DFT results

Formula; Symmetry; Method; Conventional cell volume (32 atoms) [Å³]
LaCuAs2; Fmm2, #42; r2SCAN; 670.4